Simulation summary

At the r2SCAN level, Sn3ZnBa (I4mm, tetragonal) shows an absorptive part of the interband relative permittivity at 3 eV of 19 and an absorptive part of the interband relative permittivity at 5 eV of 4.9.